Computed values

Calculations on the (11-20) Ga2In3PSb4 surface [R3m, no. 160] (film thickness 4.4 Å) with HSE06 yield a theoretical E_g of 1.78 eV. Calculations on a vacancy–vacancy defect pair (V_O–V_Zr) in hafnium zirconate (HfZrO4) [Pc, no. 7] (atomically ordered alloy) with HSE06 (remark: the host may rearrange around v_O–v_Zr(0)) yield a metastable acceptor level (0/-1) above E_v of 1.66 eV and a metastable acceptor level (0/-1) below E_c of 3.92 eV. Calculations on Cu5In2Ni [P4/mmm, no. 123] with r2SCAN (remark: metallic, and in good metals electrons carry most of the heat) yield a B/G of 4.50, a longitudinal sound velocity v_L of 4.35 km s⁻¹, a speed of sound (transverse waves) of 1.80 km s⁻¹, a mean sound speed of 2.04 km s⁻¹, a Debye characteristic temperature of 254 K and a minimum phonon thermal conductivity of 0.78 W m-1 K-1. With r2SCAN, we obtain for Ca2Ga3Ir [R-3m, no. 166] a mean imaginary dielectric constant ε₂ due to interband transitions at wavelengths of 800 to 2500 nm of 32. Calculations on Te-site F (F_Te) in AlCdCuTe3 [Cm, no. 8] (position 2a, x/a = 0.83, y/b = 0, z/c = 0.61) with r2SCAN+rVV10 with HSE06 band edges yield a zero-phonon line (ZPL) for electron capture at q = +1 of 0.76 eV, an avg. phonon energy (e⁻ capture at q = +1) of 7 meV and a classical electron capture barrier for charge state +1 of 0.03 eV. With MACE-MPA-0+D3(BJ) (machine-learned potential), we obtain for Bi2OS2 [P4/nmm, no. 129] ((110) plane strained biaxially by +1.5%) a frequency of the lowest Γ-point optical mode (negative values denote imaginary frequencies) of 24.11 cm-1. Calculations on Hf4InSn [Cmmm, no. 65] with r2SCAN yield a mean atomic volume of 21.7 Å³/atom. With r2SCAN+U, we obtain for MgO10P2V2 [P21/c, no. 14] a band-gap shift per unit pressure of -21.2 meV/GPa, a theoretical slope of E_g versus the natural logarithm of volume of 2.10 eV, a theoretical direct band gap deformation potential ∂E_g,dir/∂ln V of 2.07 eV, a volume dependence of the magnetic moment, ∂ln m/∂ln V of 0.23 and a B of 99.1 GPa. Calculations on the (001) Ba2O4V surface [I4/mmm, no. 139] (film thickness 13.3 Å) with r2SCAN yield a maximum atom-resolved spin moment of 0.976 μB. With r2SCAN+rVV10, we obtain for In2AlP3 [I-4m2] a magnetic moment per atom of 0.00 μB/atom. Calculations on As2CaPt2 [P4/nmm, no. 129] with r2SCAN yield a N(E_F) of 0.52 per eV per atom. With r2SCAN, we obtain for AgAuHg4Zr2 [Amm2, no. 38] a D(E) averaged from about 0.2 eV below to about 0.2 eV above E_F of 0.538 states/eV per atom.